DFT results

Rb4HgP2 [No. 166] by r2SCAN+SOC -> unit cell volume (hexagonal axes, Z = 3) 841.2 Å³
pyrite-type osmium diselenide by PET-MAD-S 1.6 (machine-learned potential) -> conventional cell volume 215.3 Å³, number of formula units Z 4